Q: What does r²SCAN+rVV10 give for Fr2NbAtBr5 [I4mm, #107]?
A: The formation energy is -1.4 eV per atom.

Q: What does MS2 give for Ti3Co2RuSi3 [Amm2, #38] (remark: doubtful: it includes the strain energy of another functional's geometry)?
A: The formation energy is -0.7 eV per atom.

Q: What does DFT-r2SCAN give for SrMg4Ag [Pmma, #51]?
A: The formation energy is -0.1 eV per atom.

Task: estimate the r²SCAN+rVV10 result for a randomly substituted solid solution of Mo(Se0.25Te0.75)2 [P63/mmc, #194].
Answer: formation energy -0.4 eV per atom

Q: What does SG4 give for Pb2Cd2SnSe5 [P-1, #2] (P-1 ordering, 50% unlike pairs) (remark: doubtful: it includes the strain energy of another functional's geometry)?
A: The formation energy is -0.5 eV per atom.

Task: estimate the DFT-PBEsol result for Sb2Se3 [P21/m].
Answer: formation energy -0.2 eV per atom
Experimentally, Sb2Se3 (Pnma) has a formation enthalpy of -127.7 kJ/mol (298 K).

Task: estimate the MACE-MPA-0+D3(BJ) (machine-learned potential) result for LaScGeO5 [C2/c, #15].
Answer: formation energy -3.1 eV per atom

Task: estimate the DFT-r2SCAN result for Pt2NiGe [P4/mmm, #123].
Answer: formation energy -0.3 eV per atom

Q: What does SG4 give for Ag8In3Sb [R3m, #160]?
A: The formation energy is 0.0 eV per atom.

Q: What does DFT-r2SCAN give for LuPtGa [Pnma, #62]?
A: The formation energy is -1.2 eV per atom.

Task: estimate the DFT-r2SCAN result for cubic SrMoO3 [Pm-3m].
Answer: formation energy -2.6 eV per atom
When it is measured, the formation enthalpy is -306 kcal/mol, or -2.65 eV/atom (298 K).

Task: estimate the r²SCAN+U result for Sr8CuW3O18 [P-1].
Answer: formation energy -2.8 eV per atom